Simulation summary

AlInGe₂ (P4/mmm), in the InAlSn₂ lattice / rev-vdW-DF2 / average DOS within approximately ±0.2 eV of the Fermi level 0.443 states/eV per atom / average band velocity magnitude at EF 9.007 10⁵ m/s
3R-silver indium oxide, tin at the indium position / r2SCAN with HSE06 band edges (remark: further charges may be stable) / transition level ε(+/0) measured from the VBM 1.56 eV / donor ionization energy (+/0) 0.06 eV
Cu₄W (I4/mmm) / LDA / E_f 0.15 eV atom⁻¹
UYO₄ (I4₁/amd) / vdW-DF2 (remark: doubtful) / average DOS within approximately ±0.4 eV of the Fermi level 0.642 states/eV per atom / spin polarization ratio near the Fermi energy 80.74 %
B2 ZnY (Pm3̄m), (110) facet, top layer ZnY, then ZnY / r2SCAN / electron work function 3.61 eV
WAlDyO₆ (Pna2₁), temperature: 300 / Boltzmann equation in r2SCAN / average κL (r2SCAN, 300 K) 7.23 W/(m K) / smallest principal value of the lattice thermal conductivity tensor at room temperature from the Boltzmann transport equation with r²SCAN 5.58 W/(m K) / ratio of maximum to minimum directional lattice thermal conductivity at room temperature from the Boltzmann transport equation with the r2SCAN functional 1.56 / mean relative phonon linewidth at room temperature (r2SCAN) 1.4 % / relative coherence contribution to the lattice thermal conductivity at room temperature (BTE, r2SCAN) 6.63 %
Ga₆RhRuBa₂ (Immm) / r2SCAN / real part of the relative permittivity at 633 nm 7.3 / imaginary permittivity ε″ at 633 nm 21
Li₁₂Na₃RbSi₄O₁₆ (I4/m) / r2SCAN / phonon cutoff frequency 1022 1/cm / maximum longitudinal phonon frequency at the Gamma point 1022 1/cm / average phonon frequency 433 1/cm / θD (from mean phonon frequency) 830 K / widest phononic band gap 199 1/cm / energy of zero-point lattice vibrations 80.5 meV/atom
Mg₃N₂ (magnesium nitride) (R3̄c) / r2SCAN / in-plane (ab) hole effective mass 4.8 m_e / hole mass parallel to the c-axis 0.35 m_e
Sn₂Ir₂La (I4/mmm) / r2SCAN / plasma frequency 4.87 eV / rms Fermi velocity ⟨v_F²⟩^(1/2) 5.41 ×10⁵ m/s / figure of merit ρ0λ 12.0 ×10⁻¹⁶ Ω m² / lowest plasma frequency ωp 4.16 eV / maximum plasma frequency 5.18 eV / product of bulk resistivity and mean free path (ρ0λ) along the optimal axis 10.5 ×10⁻¹⁶ Ω m²
Zr₂P₃O₁₂ (R3̄c) / HSE06 / calculated Eg 0.00 eV
Au3SbS3 (R3c), N on S's site / HSE06 / acceptor ionization energy (0/−) 0.83 eV / transition level ε(0/−) measured down from the CBM 1.18 eV
TiTe₃ (titanium tritelluride) (P2₁/m), pressurized to 4 GPa / r2SCAN+D3(BJ) / lowest zone-center optical phonon frequency (negative if imaginary) 42.48 1/cm
Sr3Pd4As4 (Pmmm) / r2SCAN / mean interband ε″ (800–2500 nm) 18
Rb₂GeOSe₂ (C2/m) / r2SCAN+rVV10 / energy separation ΔE to the next valence band 0.00 eV
Sr₂CN₂BrCl (Cm) / r2SCAN shifted to the HSE06 gap / E_onset (direct absorption, α = 1/μm) 5.93 eV / calculated onset energy in excess of the band gap Eg 0.58 eV / E_onset (direct absorption, α = 10/μm) 5.99 eV / direct contribution to the absorption coefficient at 589 nm 0.00 per μm / ideal PCE at 0.5 μm absorber thickness (direct transitions only) 0.0 %
LaZrNbO6 (P-31c), on the lattice of LaTiNbO6 / HSE06 / elastic stiffness c13 136.2 GPa / elastic stiffness c33 197.7 GPa / elastic stiffness c44 68.08 GPa / polycrystalline Poisson's ratio ν (Hill average) 0.363 / longitudinal sound velocity vl (polycrystalline) 6.783 km/s / polycrystalline shear wave velocity 3.149 km/s
IrFeLaSi₂ (I4̄m2) / r2SCAN / nearest-neighbour Fe–Si distance 2.37 Å / nearest-neighbour Ir–Si distance 2.37 Å / nearest-neighbour La–Si distance 3.21 Å
AlZr₂N (P6₃/mmc), helium at an interstitial site / r2SCAN (remark: in a cell of 24 atoms) / E_bind (single He interstitial) -1.66 eV / lattice volume expansion due to a single helium interstitial 4.5 Å3
C₄H₄BrCsN₂O₃ (P2₁/c) / r2SCAN+rVV10 / average frequency weighted by the Cs partial VDOS 61 1/cm / average frequency weighted by the C partial VDOS 937 1/cm / average frequency weighted by the O partial VDOS 495 1/cm / average frequency weighted by the N partial VDOS 751 1/cm / average frequency weighted by the H partial VDOS 1672 1/cm / average frequency weighted by the Br partial VDOS 77 1/cm
Y₆As₂PSe₃ (C2/m) / r2SCAN / rigidity modulus 53.8 GPa / Young modulus 132 GPa / Poisson coefficient 0.23 / mass density 5.46 g/cc / bulk modulus (K) 81.9 GPa / universal anisotropy 0.71
CrMgP₂O₇ (P1̄) / r2SCAN+U / total magnetic moment per atom 0.00 μB/atom
ZnHg₂SeTe₂ (Imm2), pressurized to 1.5 GPa / PBEsol (remark: without LO-TO splitting) / highest-frequency Γ mode without LO–TO splitting 189 1/cm
hafnium indium carbide MAX phase, (101̄1) facet, top layer Hf, then C and, on the other side, top layer In, then Hf and C / r2SCAN / averaged surface energy E_surf 2.08 J m⁻² / mean direction-averaged surface stress (tensile positive) 1.8 N/m
Cu₂TlK₂Cl₆ (C2/m) / r2SCAN+U+rVV10 / N(EF) with SOC 0.50 per eV per atom
PtNiSr₃O₆ (R3̄c) / r2SCAN+U / convex hull distance ΔE_hull 0.0 meV/atom / mass density 6.84 g/cc / E_form (SOC) -2.228 eV atom⁻¹
amorphous 88Ta₂O₅-12Lu₂O₃ (mol%) / r2SCAN with HSE06's shift (remark: a learned potential made the glass) / calculated band gap energy by the Tauc method 4.640 eV / real part of the refractive index at 633 nm 2.118
SrBaSi (Pnma), 600 K / r2SCAN / lattice thermal conductivity along the a axis within a single 100 nm grain 0.51 W/(m K) / lattice thermal conductivity κL of an individual 100 nm crystallite along the b axis 0.60 W/(m K) / c-axis lattice thermal conductivity of a single 100 nm grain 0.56 W/(m K)
Ga₃O₇P (R3m) / HSE06 / calculated Eg 5.51 eV
TaCrPdO₆ (P4₂nm) / r2SCAN+U / total magnetic moment per atom 0.00 μB/atom
CoPO₄ (cobalt(III) phosphate) (C222₁) / r2SCAN+U / VB1–VB2 splitting in the spin channel of the VBM 0.07 eV
UTlRbBr₆ (P3̄1c) / r2SCAN+U / volume magnetization μ0M 0.061 T